r²SCAN with HSE06 band edges gives aluminum substituting for beryllium in Zn$_{4}$BeS$_{5}$ (I-4m2) (under the most favorable growth conditions for the defect) (remark: further charges may be stable) a ΔE$_{f}$(q = +1) with the Fermi energy at the VBM of -2.10 eV and a ΔE$_{f}$(q = -1) with the Fermi energy at the VBM of 4.96 eV.
r²SCAN with HSE06 band edges gives lithium substituting for calcium in Ca$_{3}$Ga$_{2}$N$_{4}$ (C2/c) (Wyckoff site 4e at 0, 0.1, 0.25, growth conditions giving the lowest defect formation energy) a ΔE$_{f}$(q = +1) with the Fermi energy at the VBM of 2.56 eV, a ΔE$_{f}$(q = 0) with the Fermi energy at the VBM of 2.15 eV and a ΔE$_{f}$(q = -1) with the Fermi energy at the VBM of 2.17 eV.